Simulation summary

## tetragonal Y2PdAg (P4/mmm)
PBEsol+DMFT results
electronic heat capacity coefficient γ: 7.792 mJ/(mol K²)